Computed values

| compound | symmetry | functional | result |
|---|---|---|---|
| Hg2SnSiAs4 | I-4 | r²SCAN+rVV10 | Hg 5d projected DOS at the Fermi level (states/eV per Hg atom) 0.00; Sn 5s projected DOS at the Fermi level (states/eV per Sn atom) 0.00; Sn 5p projected DOS at the Fermi level (states/eV per Sn atom) 0.00; Si 3p projected DOS at the Fermi level (states/eV per Si atom) 0.00; As 4s projected DOS at the Fermi level (states/eV per As atom) 0.00; As 4p projected DOS at the Fermi level (states/eV per As atom) 0.003 |
| Eu2Pb | Pnma, No. 62 | r²SCAN | Eu 5d projected DOS at the Fermi level (states/eV per Eu atom) 0.065; Eu 4f projected DOS at the Fermi level (states/eV per Eu atom) 0.080; Pb 6s projected DOS at the Fermi level (states/eV per Pb atom) 0.001; Pb 6p projected DOS at the Fermi level (states/eV per Pb atom) 0.052 |